Ba₂Ag₂ZnO₂Se₂ (Cmce), holes by HSE06+SOC -> Seebeck coefficient at 300 K and a carrier concentration of 1e+18 cm⁻³ 489 μV K⁻¹, Seebeck coefficient at 300 K and a carrier concentration of 1e+19 cm⁻³ 295 μV K⁻¹, Seebeck coefficient at 300 K and a carrier concentration of 1e+20 cm⁻³ 127 μV K⁻¹, Seebeck coefficient at 300 K and a carrier concentration of 1e+21 cm⁻³ 48 μV K⁻¹
Ag₂HgSiSe₃S (Cm), electrons by r2SCAN+SOC (remark: The undoped crystal's own electrons and holes change the coefficient by 10 μV/K or more up to 10¹⁸ per cm³ at 900 K, and the second set's often at heavier doping and lower temperature too. Those values hang on the gap, and on giving electrons and holes the same relaxation time. r2SCAN usually makes a gap too narrow. HSE06 gives these bands a gap of 1.21 eV) -> Seebeck coefficient at 300 K and a carrier concentration of 1e+18 cm⁻³ -282 μV K⁻¹, Seebeck coefficient at 300 K and a carrier concentration of 1e+19 cm⁻³ -114 μV K⁻¹, Seebeck coefficient at 300 K and a carrier concentration of 1e+20 cm⁻³ -37 μV K⁻¹
Ba₂TeSe₂ (I4/mmm), holes by HSE06+SOC -> Seebeck coefficient at 300 K and a carrier concentration of 1e+18 cm⁻³ 511 μV K⁻¹, Seebeck coefficient at 300 K and a carrier concentration of 1e+19 cm⁻³ 322 μV K⁻¹, Seebeck coefficient at 300 K and a carrier concentration of 1e+20 cm⁻³ 191 μV K⁻¹, Seebeck coefficient at 300 K and a carrier concentration of 1e+21 cm⁻³ 70 μV K⁻¹
LaHO (lanthanum oxyhydride) (P4/nmm), electrons by r2SCAN+SOC -> Seebeck coefficient at 300 K and a carrier concentration of 1e+18 cm⁻³ -442 μV K⁻¹, Seebeck coefficient at 300 K and a carrier concentration of 1e+19 cm⁻³ -249 μV K⁻¹, Seebeck coefficient at 300 K and a carrier concentration of 1e+20 cm⁻³ -91 μV K⁻¹, Seebeck coefficient at 300 K and a carrier concentration of 1e+21 cm⁻³ -44 μV K⁻¹